Computed values

1. BiAgBaS₃ [P2₁/m, No. 11]: r²SCAN0 calculated energy band gap 2.8 eV
2. hexagonal CdS(112̄0)/antifluorite Na₂Te(110) junction: r²SCAN+rVV10 with HSE06 band edges Ev(CdS) - Ev(Na₂Te) -0.499 eV, Ec(CdS) - Ec(Na₂Te) -1.03 eV
3. Tutton salt Rb₂Ni(SeO₄)₂·6H₂O: r²SCAN+U shifted to the HSE06 gap refractive index along a* (λ = 589 nm) 1.57, refractive index along the b axis at 589 nm 1.57, index of refraction along c at a wavelength of 589 nm 1.58
4. BSe [R-3m], on the lattice of BS: DD-r²SCANH calculated energy band gap 2.9 eV
5. AuCu₃Ge [Cmcm, No. 63]: r²SCAN density of states at the Fermi energy 0.27 per eV per atom
6. RhFe₇Nb₂Hf₂ [R3m, No. 160], double counting: fixed, bands: r2scan, kelvin: 600: r²SCAN+DMFT at 600 K with a fixed double counting smaller of the magnetic-ion shares of the valence and conduction band edge states in DMFT, taken as 0 when no gap exists or a wide band sets it 0.00 %
7. Ni₄La₃ [Cmcm, No. 63]: r²SCAN+rVV10 ratio of the two largest principal plasma energies (smaller/larger) 0.93, solar absorptivity of a planar surface 42 %, daylight transmittance at a film thickness of 10 nm 19 %, −ε1/ε2 at 633 nm 0.00, reflectivity at 633 nm 57 %, difference in %R between polarizations (λ = 633 nm) 2 points
8. Sn4Pb2STe5 [P3m1], +1.5% uniaxial strain along [11-20]: HSE atomic volume 32 Å³/atom
9. WCoSrO₆ [C2, No. 5]: r²SCAN+U effective mass of conduction electrons along a direction inclined 2° to the reciprocal lattice vector a* 9.7 m0, electron effective mass along b 14 m0
10. CuCaP [P6₃/mmc, No. 194], S-for-P substitution (S_{P}), in the growth that favours it most: r²SCAN with HSE06 band edges E_form (EF at midgap) 1.93 eV
11. Pm-3m SrTl(111) on Pnma NdBO3(011): r²SCAN+rVV10 shortest film–substrate distance 2.43 angstrom, dipole-induced potential shift at the interface 1.72 eV
12. YCd2BiO6 [R3]: r²SCAN softest optical mode frequency at q = 0 (negative if unstable) 92.84 cm^-1